DFT results

At the band alignment (HSE06, as a correction to r²SCAN+rVV10) level, the ordered Mg0.25Cd0.5Zn0.25GeN2(110) surface (P-4) (remark: from the mean of two faces 0.4 eV apart) shows a HER driving force of conduction-band electrons at pH 7 from HSE06 of 0.40 eV, a band-edge overpotential for oxygen evolution χ(O₂) at pH 7 (HSE06) of 1.28 eV and a lesser of the H₂ and O₂ evolution margins in neutral water at the lowest-energy facet with the HSE06 hybrid functional of 0.40 eV.